ScVO3 (Pnma) was studied in r²SCAN+U, where its elastic constant (C44) equals 60.5 GPa, its elastic constant (C55) equals 79.7 GPa and its elastic constant (C66) equals 88.5 GPa.

Within r²SCAN+rVV10, monoclinic C6H12CaO12Zn (C2/c, #15) is found to have an elastic constant (C46) of 1.0 GPa.

Within r²SCAN+rVV10, hexagonal SnAsSe3 (P6_3mc, #186) is found to have an elastic constant (C11) of 85.2 GPa, an elastic constant (C12) of 41.6 GPa, an elastic constant (C13) of 24.1 GPa, an elastic constant (C33) of 44.5 GPa and an elastic constant (C44) of 13.1 GPa.

orthorhombic K2CoSe2 (Ibam, #72) was studied in r²SCAN+rVV10, where its elastic constant (C11) equals 41.7 GPa, its elastic constant (C12) equals 19.2 GPa, its elastic constant (C13) equals 17.2 GPa, its elastic constant (C22) equals 51.3 GPa, its elastic constant (C23) equals 11.1 GPa and its elastic constant (C33) equals 56.7 GPa.

BaIr2BAs (I4mm) was studied in r²SCAN, where its elastic constant (C11) equals 238 GPa, its elastic constant (C12) equals 95.6 GPa, its elastic constant (C13) equals 51.9 GPa, its elastic constant (C33) equals 117 GPa, its elastic constant (C44) equals 39.7 GPa and its elastic constant (C66) equals 122 GPa.

monoclinic Ba2PdP3 (P2_1/c, #14) was studied in r²SCAN+rVV10, where its elastic constant (C44) equals 30.5 GPa, its elastic constant (C55) equals 26.3 GPa, its elastic constant (C66) equals 31.7 GPa, its elastic constant (C15) equals -1.1 GPa, its elastic constant (C25) equals -11.3 GPa and its elastic constant (C35) equals -3.5 GPa.

Within r²SCAN+U, tetragonal MnO2 (P4_2/m, #84) is found to have an elastic constant (C16) of -9.1 GPa.

Within r²SCAN, rhombohedral Ba6Pt2S (R-3, #148) is found to have an elastic constant (C15) of 1.0 GPa.

full-Heusler Ir2MnAl was studied in r²SCAN, where its elastic constant (C11) equals 330 GPa, its elastic constant (C12) equals 190 GPa and its elastic constant (C44) equals 151 GPa.

cubic Co8IrS8 (Fm-3m, #225) was studied in r²SCAN, where its elastic constant (C11) equals 264 GPa, its elastic constant (C12) equals 55.3 GPa and its elastic constant (C44) equals 65.1 GPa.

Within r²SCAN, monoclinic Ti2Rh2BiSb (Pm, #6) is found to have an elastic constant (C46) of 1.5 GPa.

Within r²SCAN, monoclinic SrYF5 (C2/c, #15) is found to have an elastic constant (C11) of 153 GPa, an elastic constant (C12) of 51.2 GPa, an elastic constant (C13) of 68.0 GPa, an elastic constant (C22) of 150 GPa, an elastic constant (C23) of 55.0 GPa and an elastic constant (C33) of 113 GPa.

tetragonal CaIr2Ga2 (P4/nmm, #129) was studied in r²SCAN, where its elastic constant (C11) equals 178 GPa, its elastic constant (C12) equals 91.6 GPa, its elastic constant (C13) equals 120 GPa, its elastic constant (C33) equals 188 GPa, its elastic constant (C44) equals 33.5 GPa and its elastic constant (C66) equals 41.6 GPa.

Within r²SCAN, La2Pt5Si (Imm2) is found to have an elastic constant (C11) of 222 GPa, an elastic constant (C12) of 114 GPa, an elastic constant (C13) of 78.7 GPa, an elastic constant (C22) of 182 GPa, an elastic constant (C23) of 103 GPa and an elastic constant (C33) of 154 GPa.

monoclinic C12H14CaN8 (P2_1/c, #14) was studied in r²SCAN+rVV10, where its elastic constant (C11) equals 27.6 GPa, its elastic constant (C12) equals 13.2 GPa, its elastic constant (C13) equals 7.3 GPa, its elastic constant (C22) equals 23.7 GPa, its elastic constant (C23) equals 14.8 GPa and its elastic constant (C33) equals 30.1 GPa.

Within r²SCAN, orthorhombic SrNiSn2 (Cmcm, #63) is found to have an elastic constant (C11) of 96.5 GPa, an elastic constant (C12) of 45.0 GPa, an elastic constant (C13) of 25.8 GPa, an elastic constant (C22) of 104 GPa, an elastic constant (C23) of 58.7 GPa and an elastic constant (C33) of 123 GPa.

rhombohedral TlBe2(BO3)F2 (R32, #155) was studied in r²SCAN, where its elastic constant (C11) equals 229 GPa, its elastic constant (C12) equals 67.4 GPa, its elastic constant (C13) equals 26.8 GPa, its elastic constant (C33) equals 38.4 GPa, its elastic constant (C44) equals 19.4 GPa and its elastic constant (C14) equals 8.6 GPa.

triclinic Fe2(NH3)10OCl4·8NH3 (P-1, #2) was studied in r²SCAN+U+rVV10, where its elastic constant (C45) equals 0.0 GPa, its elastic constant (C46) equals 1.1 GPa and its elastic constant (C56) equals -0.7 GPa.

monoclinic NaP4N7 (C2/c, #15) was studied in r²SCAN, where its elastic constant (C46) equals -11.2 GPa.

monoclinic SrCo4O8 (C2/m, #12) was studied in r²SCAN+U, where its elastic constant (C11) equals 282 GPa, its elastic constant (C12) equals 78.5 GPa, its elastic constant (C13) equals 33.3 GPa, its elastic constant (C22) equals 285 GPa, its elastic constant (C23) equals 38.0 GPa and its elastic constant (C33) equals 132 GPa.

monoclinic SrCu3P2 (C2/m, #12) was studied in r²SCAN, where its elastic constant (C46) equals 4.6 GPa.

Within r²SCAN, cubic PtS2 (Fd-3m, #227) is found to have an elastic constant (C11) of 86.4 GPa, an elastic constant (C12) of 46.4 GPa and an elastic constant (C44) of 40.7 GPa.

Within r²SCAN, CaMg2In2 (I4/mmm) (remark: elastically unstable) is found to have an elastic constant (C11) of 32.3 GPa, an elastic constant (C12) of 55.5 GPa, an elastic constant (C13) of 25.9 GPa, an elastic constant (C33) of 93.1 GPa, an elastic constant (C44) of 29.3 GPa and an elastic constant (C66) of 26.6 GPa.

orthorhombic RbNbTeO6 (Imma, #74) was studied in r²SCAN, where its elastic constant (C11) equals 248 GPa, its elastic constant (C12) equals 50.5 GPa, its elastic constant (C13) equals 74.8 GPa, its elastic constant (C22) equals 243 GPa, its elastic constant (C23) equals 72.3 GPa and its elastic constant (C33) equals 228 GPa.